First-principles data

| Compound | Symmetry | lab value | Method | Remark | Spin magnetic moment of Ni [μB] | Spin magnetic moment of Fe [μB] |
|---|---|---|---|---|---|---|
| inverse spinel NiFe2O4 | Imma | NiFe2O4 (Fd-3m): ordered moment 2.22 μB (for Ni, octahedral site, neutron diffraction), ordered moment 4.73 μB (for Fe, octahedral site, neutron diffraction) | HSE06+D3 | D3 may have made this false | 1.66 | 3.98 |